Simulation summary

MoCSi (space group I4mm, #107) was studied in DFT-PBE, where its conventional cell volume equals 72.16 Å³ and its number of formula units Z equals 2. HPbOCl (space group C2/m) was studied in rev-vdW-DF2, where its cell volume (16 atoms) equals 281.0 Å³. LiSr2RhO6 (space group Fm-3m, #225) was studied in DFT-r2SCAN, where its cell volume (Z = 4) equals 481.2 Å³. ordered SnS0.25Se0.5Te0.25 (space group R3m, #160) was studied in SOGGA11, where its cell volume (hexagonal axes, 24 atoms) equals 627.1 Å³ and its volume per atom equals 26.13 Å³. Pb2TiZrO6 (space group Pmm2, #25) was studied in DFT (LDA), where its unit-cell volume equals 130.9 Å³ and its number of formula units Z equals 1. Within PET-OMAD-S (machine-learned potential), ZnGeTe3 (space group Pm, #6) is found to have a conventional cell volume of 552.2 Å³ and a number of formula units Z of 4. GaAlAs2 (space group P3m1, #156) was studied in DFT-PBE, where its unit cell volume equals 95.41 Å³ and its number of formula units Z equals 1. C4Cl4S3 (space group P-1, #2) was studied in r²SCAN+D3(BJ), where its unit cell volume (22 atoms) equals 456.0 Å³ and its volume per atom equals 20.73 Å³. Within r²SCAN+D3(BJ)-ATM+SOC, helium (space group Pm-3n, #223) (remark: doubtful: the cell may not be fully relaxed) is found to have a cell volume of 292.8 Å³ and a number of atoms in the cell of 8. Within DFT-r2SCAN, NaLiCaI4 (space group P2/m) is found to have a volume of the unit cell of 250.0 Å³ and a number of atoms in the cell of 7. Hf2ZrCN2 (space group Fmm2) was studied in DFT-PBEsol, where its unit cell volume (Z = 4) equals 282.9 Å³. zirconium trichloride (space group P6_3/mcm, #193) was studied in DFT (LDA), where its unit cell volume equals 189.7 Å³, its number of atoms in the cell equals 8 and its volume per atom equals 23.71 Å³. K2LaNb5O15 (space group P4/mbm) was studied in DFT-r2SCAN, where its cell volume V (Z = 2) equals 624.6 Å³. rock-salt lithium bromide was studied in DFT-r2SCAN, where its volume of the unit cell equals 164.6 Å³, its number of atoms in the cell equals 8 and its volume per atom equals 20.58 Å³. chromium silicon telluride (space group R-3, #148) was studied in rVV10, where its unit-cell volume (hexagonal axes) equals 851.9 Å³ and its number of formula units Z equals 6. Within r²SCAN+rVV10, RuPd3P5 (space group C2/c) is found to have a cell volume V of 1131 Å³ and a number of atoms in the cell of 72. Within DFT-r2SCAN, CaGa2N2 (space group R-3m, #166) is found to have a unit-cell volume (hexagonal axes) of 198.2 Å³ and a number of formula units Z of 3. Within DFT-r2SCAN, ZrRh6Ge3P (space group P-6m2, #187) is found to have a conventional cell volume of 161.9 Å³ and a number of atoms in the cell of 11. Within DFT-PBE, BaCaV2O6 (space group P-6m2, #187) is found to have a unit cell volume of 131.4 Å³ and a number of formula units Z of 1. Within PBE+D3(BJ), Sb2O3 (space group Pccn) is found to have a volume of the unit cell (Z = 4) of 329.2 Å³. HfZr3N2 (space group Amm2, #38) was studied in r²SCAN+rVV10, where its unit cell volume equals 190.0 Å³, its number of formula units Z equals 2 and its volume per atom equals 15.84 Å³. Within DFT-r2SCAN, LaFe2 (space group Fd-3m, #227) is found to have a cell volume of 431.0 Å³ and a number of formula units Z of 8. Within AM05, ZnCd5Te6 (space group P31m) is found to have a unit cell volume (Z = 1) of 405.4 Å³. Pd7AlGe2 (space group I4/mmm) was studied in BEEF-vdW, where its volume of the conventional unit cell equals 327.5 Å³, its number of atoms in the cell equals 20 and its volume per atom equals 16.38 Å³. Within DFT-PBE, lutetium tellurate (space group P2_12_12, #18) is found to have a conventional cell volume (Z = 2) of 244.6 Å³. Within PET-OMAD-S (machine-learned potential), MoWO6 (space group P4mm, #99) is found to have a cell volume V of 111.5 Å³, a number of formula units Z of 1 and a volume per atom of 13.94 Å³. Within DFT-PBEsol, TlSe-type InGaTe2 is found to have a unit cell volume of 456.0 Å³, a number of formula units Z of 4 and a volume per atom of 28.50 Å³. Sn2Cd2Se3Te (space group C2/m) was studied in DFT-PBEsol, where its unit-cell volume (16 atoms) equals 407.3 Å³. L12 AuCu3 (space group Pm-3m) was studied in DFT-PBE, where its volume of the conventional unit cell equals 54.12 Å³ and its number of formula units Z equals 1. germanium disulfide (space group P3_121, #152) was studied in B1WC, where its unit cell volume equals 200.5 Å³ and its number of formula units Z equals 3. Pt3Zn (space group P4/mmm, #123) was studied in DFT-r2SCAN, where its volume of the unit cell equals 58.96 Å³, its number of atoms in the cell equals 4 and its volume per atom equals 14.74 Å³. Within DFT-r2SCAN, Na8Ir(HF2)F10 (space group C2/m, #12) is found to have a unit-cell volume (44 atoms) of 569.8 Å³.